First-principles data

We ran DFT-r2SCAN on PtEr (Pnma, no. 62) and found that its volume is 21.2 Å³/atom.

When HfMgAc2O6 (P21/c, no. 14) is calculated with DFT-r2SCAN, the mean Bader charge (Mg) is 1.76 e, the mean Bader charge (Ac) is 2.26 e, the mean Bader charge (Hf) is 2.62 e and the mean Bader charge (O) is -1.48 e.